Computed values

Zn2Cd3SSe4 (Imm2) by PBEsol -> hole mass (harmonic mean over directions) 0.198 m_e, shear modulus (Hill average) 20.10 GPa, Young's modulus (Hill average) 54.13 GPa, Poisson's ratio (Hill average) 0.346, longitudinal speed of sound in a polycrystal 3.979 km/s